First-principles data

intermetallic Ca4Au3Ga [No. 25] | r²SCAN | bulk elastic modulus: 48 GPa
Ag4TeO5 [C2/c] | r²SCAN | bulk elastic modulus: 66 GPa
Na3NbO4 [C2/m] | r²SCAN | bulk elastic modulus: 75 GPa
Ti4TaFe5 [P4/mmm] | PBEsol | bulk elastic modulus: 213 GPa
Sc6Te3SeS2 [No. 12] | PBEsol | bulk elastic modulus: 84 GPa
ordered ScSe0.75S0.25 [No. 65] | r²SCAN | bulk elastic modulus: 91 GPa
BaV2O6·H2O [No. 19] | PBE+D3, Reuss's bound, as under hydrostatic pressure | bulk elastic modulus: 33 GPa
zirconium iron copper germanide (Zr3Fe3CuGe2) [No. 189] | r²SCAN | bulk elastic modulus: 137 GPa
intermetallic Hf2WIn [No. 123] | r²SCAN | bulk elastic modulus: 139 GPa
intermetallic FeRhPdCu [No. 216] | r²SCAN | bulk elastic modulus: 199 GPa
Ca3Ni2Ga3 [Cmcm] | r²SCAN | bulk elastic modulus: 57 GPa
La2OSeF2 [No. 166] | r²SCAN | bulk elastic modulus: 98 GPa
intermetallic Zr2Rh3Al [No. 194] | r²SCAN | bulk elastic modulus: 185 GPa
copper nickel oxide (CuNi4O5) [No. 12] | r2SCAN+U | bulk elastic modulus: 206 GPa
Mn2Ga2O5 [P63/mmc] | r2SCAN+U | bulk elastic modulus: 164 GPa
manganese vanadium sulfide (Mn4VS5) [No. 87] | r2SCAN+rVV10 | bulk elastic modulus: 88 GPa
intermetallic TiTaW6 [No. 123] | r²SCAN | bulk elastic modulus: 276 GPa
La3Pt8Au [R3m] | r²SCAN | bulk elastic modulus: 153 GPa
double perovskite Ba2YSbO6 | r²SCAN | bulk elastic modulus: 144 GPa
AlB2-type TiB2 [P6/mmm] | r²SCAN | bulk elastic modulus: 261 GPa [experiment: bulk modulus 244 GPa]
MgMn4S3Se2 [R3m], on the lattice of MgCd4S3Se2 | PBEsol | bulk elastic modulus: 37 GPa
gold silicide (AuSi) [No. 63] | r²SCAN | bulk elastic modulus: 65 GPa
intermetallic LaSc2In3 [No. 123] | r²SCAN | bulk elastic modulus: 64 GPa
lutetium iron germanide (LuFe6Ge6) [No. 191] | r²SCAN | bulk elastic modulus: 131 GPa